DFT results

Compound & Space group & System & Method & Result \\
\hline
Ba3SrNb2O9 & P-3m1 & +2.25% shear strain between [0001] and [11-20] & PBEsol & total energy per atom referenced to zero strain 1.297 meV per atom; stress in shear 1.203 GPa \\
La$_{2}$MgSnO$_{6}$ & R$\bar{3}$ & p-type carriers & HSE06 with spin–orbit coupling & Seebeck coefficient at 300 K and a carrier concentration of 1e+18 cm⁻³ 761 uV/K; Seebeck coefficient at 300 K and a carrier concentration of 1e+19 cm⁻³ 562 uV/K; Seebeck coefficient at 300 K and a carrier concentration of 1e+20 cm⁻³ 365 uV/K; Seebeck coefficient at 300 K and a carrier concentration of 1e+21 cm⁻³ 172 uV/K \\
strontium peroxide & C2/c & N-for-O substitution (N$_{\mathrm{O}}$) & r2SCAN with HSE06 band edges & ZPL energy for hole capture by the -1 charge state 3.11 eV; relaxation energy for hole capture in charge state -1 1.41 eV; avg. phonon energy (h⁺ capture at q = -1) 73 meV; lower bound to the Huang-Rhys S factor for hole capture at a centre in charge state -1 19.3; classical barrier for nonradiative hole capture in charge state -1 0.51 eV; peak emission energy E$_{em}$ for hole capture at charge -1 (if radiative) 1.70 eV \\
LiMn(CO3)2 & P-1 & at 300 K & r2SCAN+U & median group velocity of heat-carrying phonons along the direction of lowest thermal conductivity 2.2 km s⁻¹; median heat-carrier lifetime in the least thermally conductive direction 3.4 ps \\